Formula & Symmetry & Functional & Remark & Result \\
\hline
triclinic Cr$_3$Al$_5$O$_{12}$ & P1 & r²SCAN+U & - & largest atomic magnetic moment 2.45 μB; μ$_{0M}$ 0.58 T; FM stabilisation energy against the most favourable competing order 2 meV per magnetic atom \\
monoclinic MoLiAs$_2$O$_7$ & C2 & r2SCAN & - & largest atomic magnetic moment 1.66 μB; μ$_{0M}$ 0.00 T; FM stabilisation energy against the most favourable competing order -7 meV per magnetic atom \\
monoclinic Re$_2$O$_9$P$_2$F & C2 & r2SCAN & - & largest atomic magnetic moment 1.07 μB; μ$_{0M}$ 0.00 T; FM stabilisation energy against the most favourable competing order -15.6 meV per magnetic atom \\
triclinic Sn$_2$Fe$_3$F$_{13}$ & P$\bar{1}$ & PBE & - & largest atomic magnetic moment 3.82 μB; μ$_{0M}$ 0.00 T; FM stabilisation energy against the most favourable competing order -229 meV per magnetic atom \\
monoclinic BiEuSr$_2$O$_3$ & C2 & r²SCAN+rVV10 & - & largest atomic magnetic moment 6.09 μB; μ$_{0M}$ 0.36 T; magnitude of the spin polarization at the Fermi level 100 %; FM stabilisation energy against the most favourable competing order 9 meV per magnetic atom \\
orthorhombic NiTeO$_4$ & Pnc2 & r²SCAN+U & - & largest atomic magnetic moment 1.70 μB; μ$_{0M}$ 0.00 T; FM stabilisation energy against the most favourable competing order -13 meV per magnetic atom \\
triclinic TiCrTl$_2$Cl$_6$ & P1 & r2SCAN & - & largest atomic magnetic moment 3.57 μB; μ$_{0M}$ 0.27 T \\
hexagonal NiFeP & P$\bar{6}$2m & r2SCAN & - & largest atomic magnetic moment 2.63 μB; μ$_{0M}$ 0.00 T; magnitude of the spin polarization at the Fermi level 0.0 %; FM stabilisation energy against the most favourable competing order -65 meV per magnetic atom \\
FeMo2O4 & Cmcm & r²SCAN+U & - & largest atomic magnetic moment 3.43 μB; μ$_{0M}$ 0.00 T; FM stabilisation energy against the most favourable competing order -179 meV per magnetic atom \\
orthorhombic Co$_2$Cs$_2$O$_5$ & Cmc2$_1$ & r²SCAN+U & - & largest atomic magnetic moment 2.77 μB; μ$_{0M}$ 0.00 T; FM stabilisation energy against the most favourable competing order -430 meV per magnetic atom \\
tetragonal VCaBaO$_4$ & P4/nmm & r²SCAN+U & - & largest atomic magnetic moment 0.75 μB; μ$_{0M}$ 0.00 T; FM stabilisation energy against the most favourable competing order -61 meV per magnetic atom \\
rhombohedral NiCo$_3$Zr$_2$ & R$\bar{3}$m & r2SCAN & - & largest atomic magnetic moment 1.55 μB; μ$_{0M}$ 0.46 T; magnitude of the spin polarization at the Fermi level 4 %; FM stabilisation energy against the most favourable competing order 5 meV per magnetic atom \\
BiCoAsO6 & P312 & r²SCAN+U & - & largest atomic magnetic moment 0.88 μB; μ$_{0M}$ 0.00 T; FM stabilisation energy against the most favourable competing order -1 meV per magnetic atom \\
cubic InMnCl$_3$ & Pm$\bar{3}$m & r²SCAN+U & - & largest atomic magnetic moment 4.45 μB; μ$_{0M}$ 0.00 T; FM stabilisation energy against the most favourable competing order -43 meV per magnetic atom \\
monoclinic Mn$_3$O$_6$H$_2$ & Cm & r²SCAN+U & - & largest atomic magnetic moment 4.03 μB; μ$_{0M}$ 1.34 T; FM stabilisation energy against the most favourable competing order 17 meV per magnetic atom \\
B2 HfN & - & r2SCAN & - & largest atomic magnetic moment 0.07 μB; μ$_{0M}$ 0.07 T; magnitude of the spin polarization at the Fermi level 18 % \\
FeCoRhGe & F-43m & r2SCAN & - & largest atomic magnetic moment 3.27 μB; μ$_{0M}$ 1.29 T; magnitude of the spin polarization at the Fermi level 44 %; FM stabilisation energy against the most favourable competing order 98 meV per magnetic atom \\
Ca2FeGaO5 & Ima2 & r2SCAN & - & largest atomic magnetic moment 3.76 μB; μ$_{0M}$ 0.00 T; FM stabilisation energy against the most favourable competing order -227 meV per magnetic atom \\
tetragonal Ga$_2$Fe$_5$V & I4$_1$/amd & PBE & - & largest atomic magnetic moment 2.44 μB; μ$_{0M}$ 0.42 T; magnitude of the spin polarization at the Fermi level 67 %; FM stabilisation energy against the most favourable competing order 16 meV per magnetic atom \\
KCr3O8 & C2/m & r²SCAN+U & - & largest atomic magnetic moment 2.30 μB; μ$_{0M}$ 0.00 T; FM stabilisation energy against the most favourable competing order -6.2 meV per magnetic atom \\
Zr5NbSn2 & P-4m2 & r2SCAN & the magnetic order is undecided & largest atomic magnetic moment 0.25 μB; μ$_{0M}$ 0.14 T; magnitude of the spin polarization at the Fermi level 10 %; FM stabilisation energy against the most favourable competing order 4 meV per magnetic atom \\
tetragonal CoThSi & I4$_1$md & r²SCAN+rVV10 & - & largest atomic magnetic moment 0.75 μB; μ$_{0M}$ 0.15 T; magnitude of the spin polarization at the Fermi level 2 %; FM stabilisation energy against the most favourable competing order 11 meV per magnetic atom \\
VRuGe & F-43m & PBEsol & the magnetic order is undecided & largest atomic magnetic moment 0.22 μB; μ$_{0M}$ 0.08 T; magnitude of the spin polarization at the Fermi level 25 %; FM stabilisation energy against the most favourable competing order 1 meV per magnetic atom \\
trigonal MoKrI$_3$ & P$\bar{3}$1m & r²SCAN+rVV10 & - & largest atomic magnetic moment 2.28 μB; μ$_{0M}$ 0.00 T; FM stabilisation energy against the most favourable competing order -10 meV per magnetic atom \\